Calculated properties

TiCuGa (space group Cmcm) was studied in DFT-r2SCAN, where its closest Cu–Ga contact distance equals 2.57 Å and its closest Ti–Cu contact distance equals 2.62 Å.
Within DFT-r2SCAN, W2Fe (space group I4/mcm) is found to have a shortest Fe–Fe distance of 2.42 Å and a closest W–Fe contact distance of 2.52 Å.
Within DFT-r2SCAN, tetragonal La3Mg (space group P4/mmm, no. 123) is found to have a closest La–Mg contact distance of 3.45 Å and a shortest La–La distance of 3.71 Å.
monoclinic Fr2MnBr4 (space group P21/m, no. 11) was studied in r2SCAN+U+rVV10, where its closest Mn–Br contact distance equals 2.49 Å and its closest Fr–Br contact distance equals 3.61 Å.
Within r2SCAN+rVV10, monoclinic Hg3AsI3 (space group Pm, no. 6) is found to have a closest Hg–As contact distance of 2.51 Å and a closest Hg–I contact distance of 2.73 Å.
Within DFT-r2SCAN, rhombohedral BaCa2Ga2Al2 (space group R-3m, no. 166) is found to have a closest Ga–Al contact distance of 2.64 Å, a closest Ca–Ga contact distance of 3.03 Å and a closest Ba–Al contact distance of 3.63 Å.
monoclinic CsLa(CO3)2 (space group C2/c, no. 15) was studied in DFT-r2SCAN, where its closest C–O contact distance equals 1.27 Å, its closest La–O contact distance equals 2.45 Å and its closest Cs–O contact distance equals 3.03 Å.
Within DFT-r2SCAN, monoclinic Na3Cd2IrO6 (space group C2/m, no. 12) is found to have a closest Ir–O contact distance of 1.96 Å, a closest Cd–O contact distance of 2.30 Å and a closest Na–O contact distance of 2.33 Å.
Within DFT-r2SCAN, V6MoRh (space group Cmmm) is found to have a closest V–Mo contact distance of 2.56 Å, a shortest V–V distance of 2.58 Å and a closest V–Rh contact distance of 2.61 Å.
Within DFT-r2SCAN, orthorhombic MgAu5Zn2 (space group Fmm2, no. 42) is found to have a shortest Au–Au distance of 2.79 Å, a closest Au–Zn contact distance of 2.79 Å and a closest Mg–Au contact distance of 2.81 Å.
rhombohedral Li4TbHo3Te8 (space group R-3m, no. 166) was studied in r2SCAN+rVV10, where its closest Li–Te contact distance equals 3.01 Å, its closest Ho–Te contact distance equals 3.05 Å and its closest Tb–Te contact distance equals 3.07 Å.
Within DFT-r2SCAN, cubic ZrFeCoSn (space group F-43m, no. 216) is found to have a closest Fe–Sn contact distance of 2.73 Å and a closest Zr–Co contact distance of 2.73 Å.
Within r2SCAN+U, monoclinic Li5Ni5Sn2O12 (space group C2, no. 5) is found to have a closest Ni–O contact distance of 1.93 Å, a closest Sn–O contact distance of 2.03 Å and a closest Li–O contact distance of 2.04 Å.
Cs2PbIBrCl2 (space group I4mm) was studied in r2SCAN+rVV10, where its closest Pb–Cl contact distance equals 2.81 Å, its closest Pb–Br contact distance equals 2.96 Å, its closest Pb–I contact distance equals 3.23 Å, its closest Cs–Br contact distance equals 3.65 Å and its closest Cs–Cl contact distance equals 3.66 Å.
Within DFT-r2SCAN, cubic HfZn22 (space group Fd-3m, no. 227) is found to have a shortest Zn–Zn distance of 2.46 Å and a closest Hf–Zn contact distance of 2.97 Å.
Within DFT-r2SCAN, monoclinic Pb3TiO5 (space group P21, no. 4) is found to have a closest Ti–O contact distance of 1.80 Å and a closest Pb–O contact distance of 2.20 Å.
monoclinic Na2Y2SnS6 (space group C2/m, no. 12) was studied in DFT-r2SCAN, where its closest Sn–S contact distance equals 2.55 Å, its closest Y–S contact distance equals 2.73 Å and its closest Na–S contact distance equals 2.86 Å.
orthorhombic V2Mo5Cr (space group Pbam, no. 55) was studied in DFT-r2SCAN, where its closest Mo–Cr contact distance equals 2.63 Å and its closest V–Mo contact distance equals 2.65 Å.
Cu4Au2Al (space group I4/mmm) was studied in DFT-r2SCAN, where its closest Au–Al contact distance equals 2.59 Å and its shortest Cu–Cu distance equals 2.59 Å.
La2Pd3CuAs4 (space group P-4m2) was studied in DFT-r2SCAN, where its closest Pd–As contact distance equals 2.49 Å, its closest Cu–As contact distance equals 2.56 Å and its closest La–Pd contact distance equals 3.32 Å.
orthorhombic TiTaNi (space group Fddd, no. 70) was studied in DFT-r2SCAN, where its shortest Ni–Ni distance equals 2.42 Å, its closest Ti–Ni contact distance equals 2.55 Å and its closest Ta–Ni contact distance equals 2.63 Å.
Ca10Si6F (space group I-42m) was studied in DFT-r2SCAN, where its closest Ca–F contact distance equals 2.34 Å, its shortest Si–Si distance equals 2.41 Å and its closest Ca–Si contact distance equals 3.05 Å.
VCoIrAl (space group F-43m) was studied in DFT-r2SCAN, where its closest Co–Al contact distance equals 2.56 Å, its closest V–Co contact distance equals 2.56 Å and its closest V–Ir contact distance equals 2.56 Å.
Within r2SCAN+U, monoclinic La2CoCrO6 (space group P21/c, no. 14) is found to have a closest Co–O contact distance of 1.94 Å, a closest Cr–O contact distance of 1.98 Å and a closest La–O contact distance of 2.41 Å.
Within DFT-r2SCAN, rhombohedral Cu3Ir3S8 (space group R-3m, no. 166) is found to have a closest Cu–S contact distance of 2.28 Å and a closest Ir–S contact distance of 2.36 Å.
monoclinic Ba2Mg2Bi2Sb (space group C2/m, no. 12) was studied in r2SCAN+rVV10, where its closest Mg–Sb contact distance equals 2.72 Å, its closest Mg–Bi contact distance equals 2.96 Å and its closest Ba–Sb contact distance equals 3.41 Å.
Within DFT-r2SCAN, tetragonal Ti2Mn2CoIrGe2 (space group P-4m2, no. 115) is found to have a closest Co–Ge contact distance of 2.51 Å, a closest Mn–Ge contact distance of 2.51 Å, a closest Ti–Mn contact distance of 2.52 Å and a closest Ti–Ir contact distance of 2.56 Å.
rhombohedral Mg2AuZn3 (space group R-3m, no. 166) was studied in DFT-r2SCAN, where its shortest Zn–Zn distance equals 2.57 Å, its closest Au–Zn contact distance equals 2.63 Å and its closest Mg–Au contact distance equals 3.01 Å.
FrNaF2 (space group P4/nmm) was studied in DFT-r2SCAN, where its closest Na–F contact distance equals 2.22 Å and its closest Fr–F contact distance equals 3.03 Å.
TlGeClF2 (space group P21/m) was studied in r2SCAN+rVV10, where its closest Ge–F contact distance equals 1.83 Å, its closest Ge–Cl contact distance equals 2.42 Å and its closest Tl–F contact distance equals 2.79 Å.
Within DFT-r2SCAN, trigonal CsNaNiH6 (space group P312, no. 149) is found to have a closest Ni–H contact distance of 1.49 Å, a closest Na–H contact distance of 2.27 Å and a closest Cs–H contact distance of 2.92 Å.
Within r2SCAN+rVV10, monoclinic Li2SrThSe4 (space group P2/m, no. 10) is found to have a closest Li–Se contact distance of 2.80 Å, a closest Th–Se contact distance of 2.87 Å and a closest Sr–Se contact distance of 3.04 Å.